DFT results

With DFT-PBEsol, we obtain for Ni2Al3 (space group I4/mmm, tetragonal) a unit cell volume of 124.8 Å³ and a number of formula units Z of 2.
Calculations on Rh7Ni (space group Immm, orthorhombic) with PET-OMat-S (machine-learned potential) yield a cell volume (Z = 2) of 219.7 Å³.
Calculations on RuCoNi2 (space group R-3m, rhombohedral) with SevenNet-l3i5 (machine-learned potential) yield a cell volume V (hexagonal axes, 12 atoms) of 140.2 Å³.
Calculations on InAlBAs3 (space group Pmn21, orthorhombic) with DFT (r2SCAN) yield a unit cell volume (12 atoms) of 253.2 Å³.
Calculations on Ca2Pd5SnGe2 (space group P4/mbm, tetragonal) with DFT (r2SCAN) yield a conventional cell volume of 369.0 Å³ and a number of atoms in the cell of 20.
With DFT-PBEsol, we obtain for MnRuPtNi5 (space group Immm, orthorhombic) a unit-cell volume of 376.0 Å³ and a number of atoms in the cell of 32.
With hybrid DFT (HSE06), we obtain for LaMoN3 (space group P21/m, monoclinic) a cell volume (Z = 2) of 167.0 Å³.
With hybrid DFT (HSE06), we obtain for Pb8Se5S (space group C2/m) a volume of the unit cell (28 atoms) of 824.1 Å³ and a volume per atom of 29.43 Å³.
With r²SCAN+rVV10, we obtain for Sn6SSe3Te2 (space group C2/m, monoclinic) a unit-cell volume of 670.4 Å³ and a number of formula units Z of 2.
With DFT (r2SCAN), we obtain for half-Heusler DyNiSb a unit cell volume (Z = 4) of 253.0 Å³.
Calculations on fcc Fe (space group Fm-3m) with PET-OMat-S (machine-learned potential) (remark: not the ground state) yield a cell volume V (4 atoms) of 41.33 Å³ and a volume per atom of 10.33 Å³.
With MACE-MPA-0 (machine-learned potential), we obtain for bcc gold a volume of the conventional unit cell (2 atoms) of 36.42 Å³.